DFT results

| Compound | Symmetry | Theory | Result |
|---|---|---|---|
| HfWNbC3 | P3m1 | DFT-r2SCAN | volume of the conventional unit cell 67.69 Å³; number of atoms in the cell 6 |
| CaSrTa2O6 | P4/mmm | DFT-PBEsol | volume of the unit cell 128.0 Å³; number of atoms in the cell 10 |
| Cd3Be2Se4Te | R3m | DFT-PBEsol | volume of the unit cell (hexagonal axes) 736.6 Å³; number of atoms in the cell 30; volume per atom 24.55 Å³ |
| Mg2Si2AsP3 | C2 | DFT-r2SCAN | unit cell volume 343.2 Å³; number of formula units Z 2 |